DFT results

We ran r2SCAN on HoTaO4 (C2/c) and found that its volume of the unit cell (Z = 4) is 290.6 Å³ and its volume per atom is 12.11 Å³. When TaPt2Pd (No. 59) is calculated with r2SCAN, the volume of the unit cell (Z = 2) is 123.9 Å³ and the volume per atom is 15.49 Å³. When RbFeS2 (No. 15) is calculated with MACE-MPA-0 (machine-learned potential), the volume of the unit cell is 399.5 Å³, the number of atoms in the cell is 16 and the volume per atom is 24.97 Å³. We ran LAK on In3AlAs4 (Pm) and found that its volume of the unit cell (8 atoms) is 225.5 Å³.